Simulation summary

r²SCAN+rVV10 predicts that Te8S in C2 has a magnetic moment per atom of 0.00 μ_B/atom. DFT-r2SCAN gives La2Rh4ZnSb3 in P-4m2 a magnetic moment per atom of 0.00 μ_B/atom. r²SCAN+rVV10 gives K3TbBr6 in P2_1/c (remark: 4f moments left out) a magnetic moment per atom of 0.00 μ_B/atom. r²SCAN+U+rVV10 gives RbLaCo2Cl8 in R-3 a magnetic moment per atom of 0.00 μ_B/atom. DFT-r2SCAN predicts that SrCaYRuO6 in Pc has a magnetic moment per atom of 0.00 μ_B/atom. DFT-r2SCAN gives TiTaMo in P4/nmm (remark: the magnetic order is undecided) a magnetic moment per atom of 0.00 μ_B/atom. r²SCAN+U predicts that FeGaRuO6 in P-31c has a magnetic moment per atom of 0.33 μ_B/atom. When unstrained YCo5 (CaCu5 type, P6/mmm) is measured, the saturation moment per atom is 1.37 μB (1.4 K). AM05 gives CaCu5-type YCo5 (-1% uniaxial strain along [11-20]) a magnetic moment per atom of 1.13 μ_B/atom. DFT-r2SCAN predicts that ScTiPt2 in Pmma has a magnetic moment per atom of 0.00 μ_B/atom. DFT-r2SCAN gives Sr3Mg2CdZn3Sb6 in P2/m a magnetic moment per atom of 0.00 μ_B/atom. DFT-r2SCAN predicts that Rb6SiF12 in R-3 has a magnetic moment per atom of 0.11 μ_B/atom. r²SCAN+U gives Sr4NiO5 in P-3m1 a magnetic moment per atom of 0.00 μ_B/atom. r²SCAN+D4 gives niobium a magnetic moment per atom of 0.00 μ_B/atom. DFT-r2SCAN predicts that PrPdSn in P-62m (remark: 4f moments left out) has a magnetic moment per atom of 0.00 μ_B/atom. r²SCAN+rVV10 predicts that Cd3GaS4Cl in I-4 has a magnetic moment per atom of 0.00 μ_B/atom. r²SCAN+rVV10 gives BaCHF2 in P-1 a magnetic moment per atom of 0.00 μ_B/atom.